Simulation summary

Crystal; Case; Method; Remark; Result
AuIn₂ (111)/1L-TiS₃; -; r2SCAN+rVV10 with HSE06 band edges; this method failed a lab check: a barrier's change between two contacts, against spectra; "Φ_Bn 0.171 eV; Φ_Bp 0.944 eV"
cubic Laves phase NdPt₂ (110)/tetragonal InGaP₂ (112) [zincblende (110)] contact; -; r2SCAN+rVV10 with HSE06 band edges; "this method failed a lab check: a barrier's change between two metals on one substrate; 4f levels left out"; "Φ_Bn 0.889 eV; Φ_Bp 0.892 eV"
Cu (111) deposited on paratellurite-type TeO₂ (101); -; r2SCAN+rVV10 with HSE06 band edges; -; Φ_Bn 1.52 eV
Pt₂Si contact on Si (001), with interfacial Te; -; r2SCAN with HSE06 band edges; this method failed its lab check; "Φ_Bn 0.58 eV; Φ_Bp 0.54 eV"
Sn contact on InAs (001); -; r2SCAN with HSE06 band edges; "this method failed a lab check: a barrier's change between two contacts on one III–V crystal; this method failed a lab check: a barrier's change between two nitrides or other such compounds on Si or Ge"; "Φ_Bn -0.76 eV; Φ_Bp 1.01 eV"
Ir (111) deposited on orthorhombic perovskite-type YAlO₃ (100); -; r2SCAN+rVV10 with HSE06 band edges; -; Φ_Bn 3.80 eV
a-Ge₂Sc₂O₇–Si interface; -; r2SCAN with hybrid band edges; "a learned potential made the glass; this method failed its lab check"; "CBO (Ge₂Sc₂O₇ minus Si) 1.202 eV; VBO (barrier for holes from Si into Ge₂Sc₂O₇) 3.672 eV"
tetragonal HfSiS (001)/cubic BeS (110) contact, coincidence cell 2; -; r2SCAN+rVV10 with HSE06 band edges; this method failed a lab check: a barrier's change between two metals on one substrate; "Φ_Bn 1.69 eV; Φ_Bp 2.39 eV"
PdZn contact on O-terminated diamond (001); -; r2SCAN with HSE06 band edges; this method failed its lab check; "Φ_Bn 3.13 eV; Φ_Bp 2.16 eV"
Pt₂Si contact on InP (001); -; r2SCAN with HSE06 band edges; "this method failed a lab check: a barrier's change between two contacts on one III–V crystal; this method failed a lab check: a barrier's change between two nitrides or other such compounds on Si or Ge"; "Φ_Bn 0.45 eV; Φ_Bp 0.88 eV"
Fd-3m PrPt2(111) on P4mm PbTiO3(100); -; r2SCAN+rVV10 with HSE06 band edges; "this method failed a lab check: a barrier's change between two metals on one substrate; 4f levels left out"; "Φ_Bn 0.245 eV; Φ_Bp 2.61 eV"
fcc Au (111)/rhombohedral KLaTe₂ (101̄4) contact; -; r2SCAN+rVV10 with HSE06 band edges; this method failed a lab check: a barrier's change between two metals on one substrate; "Φ_Bn 0.980 eV; Φ_Bp 0.979 eV"
Mo (110)/1L-GeS; -; r2SCAN+rVV10 with HSE06 band edges; "the sheet didn't stay whole; this method failed a lab check: a barrier's change between two contacts, against spectra"; "Φ_Bn 1.03 eV; Φ_Bp 1.37 eV"
a-Y₀.₈Hf₀.₂O₁.₁₆N₀.₂₉–GaN interface; -; r2SCAN with hybrid band edges; "a learned potential made the glass; this method failed a lab check: barrier for electrons"; CBO (Y₀.₈Hf₀.₂O₁.₁₆N₀.₂₉ minus GaN) 1.428 eV
tetragonal TaTe₄ (100)/monoclinic HfO₂ (111̄) contact; -; r2SCAN+rVV10 with HSE06 band edges; this method failed a lab check: a barrier's change between two metals on one substrate; "Φ_Bn 3.17 eV; Φ_Bp 2.50 eV"
Pb (111) deposited on SrO-terminated cubic perovskite-type SrTiO₃ (001); -; r2SCAN+rVV10 with HSE06 band edges; -; Φ_Bn 1.10 eV
hexagonal Be (0001)/hexagonal Al₅C₃N (0001) contact; -; r2SCAN+rVV10 with HSE06 band edges; this method failed a lab check: a barrier's change between two metals on one substrate; "Φ_Bn 1.62 eV; Φ_Bp 0.677 eV"
NaCl-type LaBi (100)/cubic CdTe (100) contact; -; r2SCAN+rVV10 with HSE06 band edges; this method failed a lab check: a barrier's change between two metals on one substrate; "Φ_Bn 0.51 eV; Φ_Bp 0.78 eV"
Tl(0001) on Bi2O3(−101) (bismite structure); -; r2SCAN+rVV10 with HSE06 band edges; -; Φ_Bn 1.23 eV
P4/mmm MnAl(001) on Pca21 PtGeSe(010); -; r2SCAN+rVV10 with HSE06 band edges; this method failed a lab check: a barrier's change between two metals on one substrate; "Φ_Bn 0.15 eV; Φ_Bp 0.75 eV"
palladium substitution for titanium at the TiSi(101)/Si(001) interface; 1.69·10¹⁴ at./cm²; HSE06; "another sort of site lies lower; a lone dopant may differ; an idealized interface; the same calculation in r2SCAN failed its lab check"; "electron SBH 0.60 eV; hole Schottky barrier height 0.56 eV"
As (0001)/1L-ZrS₂; -; r2SCAN+rVV10 with HSE06 band edges; this method failed a lab check: a barrier's change between two contacts, against spectra; "Φ_Bn 0.277 eV; Φ_Bp 1.71 eV"
Pm-3m Ni3Si(110) on R-3m CuAlO2(01-12); -; r2SCAN+rVV10 with HSE06 band edges; this method failed a lab check: a barrier's change between two metals on one substrate; "Φ_Bn 1.45 eV; Φ_Bp 2.05 eV"
MgCu₂ contact on AlGaSb₂ (110); -; r2SCAN with HSE06 band edges; this method failed its lab check; "Φ_Bn 0.36 eV; Φ_Bp 0.48 eV"